Simulation summary

According to PBEsol, SrCaMgBiSb (Cmc21) has a Debye temperature ΘD from the average sound velocity of 226.0 K. At the PBEsol level, ZrAl2Si (I4/mmm) shows a Debye temperature ΘD from the average sound velocity of 558.7 K. According to HSE06, BaPtInSn2 (Imm2, orthorhombic) has a Debye temperature ΘD from the average sound velocity of 196.7 K. At the BEEF-vdW level, RbY2CsS4 (P-6m2) shows a Debye temperature ΘD from the average sound velocity of 277.9 K.